Calculated properties

ScHf2As3 (space group C2/m) | r²SCAN | average Bader volume of Sc: 11.0 Å^3 | average Bader volume of Hf: 14.6 Å^3 | average Bader volume of As: 27.6 Å^3
AlB2-type USi2 | GGA-PBEsol | magnetization M: 0.00 μB/atom
Y4N2STeSe (space group P1) | HSE | mean atomic volume: 23.0 Å³/atom
C10H13NO5 (space group P-1) | r2SCAN+rVV10 | convex hull distance ΔE_hull: 152 meV per atom | E_coh: 4.81 eV atom⁻¹ | crystal density: 1.52 g/cm³